Simulation summary

Crystal	Symmetry	Method	Result
HfGeSiO6	P2	SevenNet-l3i5 (machine-learned potential)	volume of the conventional unit cell (9 atoms) 165.0 Å³
SrMnCO2	Pmmm, No. 47	DFT-PBEsol	volume of the conventional unit cell 56.56 Å³; number of formula units Z 1
SbNbS4	Cm, No. 8	PBE+D3(BJ)	volume of the conventional unit cell 252.5 Å³; number of atoms in the cell 12
ScNi4Si2	P42/mnm, No. 136	DFT-r2SCAN	volume of the conventional unit cell (Z = 2) 174.6 Å³
CrMoH2Cl4	P4/m	r2SCAN+U	volume of the conventional unit cell 153.0 Å³; number of atoms in the cell 8
FeIn2F4	I4/mmm, No. 139	r2SCAN+U	volume of the conventional unit cell (Z = 2) 240.4 Å³
GaAlO3	R3m, No. 160	PBE+D3(BJ)	volume of the conventional unit cell (hexagonal axes, Z = 3) 155.7 Å³
KCuS	Pnma, No. 62	r2SCAN+rVV10	volume of the conventional unit cell 343.1 Å³; number of formula units Z 4
ordered PbSn2Te1.5Se1.5	C2/m, No. 12	PET-OMAD-S (machine-learned potential)	volume of the conventional unit cell (24 atoms) 705.3 Å³
TaNb3	Fm-3m	DFT-PBE	volume of the conventional unit cell 290.6 Å³; number of atoms in the cell 16
MgZn4Se5	P3m1, No. 156	DFT-r2SCAN	volume of the conventional unit cell 468.8 Å³; number of formula units Z 2
NiIn4	Ccce, No. 68	PET-OMat-S (machine-learned potential)	volume of the conventional unit cell 466.5 Å³; number of atoms in the cell 20; volume per atom 23.32 Å³
Na2Zn2O3	P21/c, No. 14	DFT-r2SCAN	volume of the conventional unit cell (Z = 2) 177.7 Å³
Cs3SnGe2Br9	P-3m1	r2SCAN+rVV10	volume of the conventional unit cell 522.2 Å³; number of atoms in the cell 15
zirconium monosulfide	P4/nmm, No. 129	r2SCAN+SOC	volume of the conventional unit cell 72.04 Å³; number of atoms in the cell 4
ScAs2S4I	P4/mmm	DFT-PBEsol	volume of the conventional unit cell (8 atoms) 213.8 Å³; volume per atom 26.73 Å³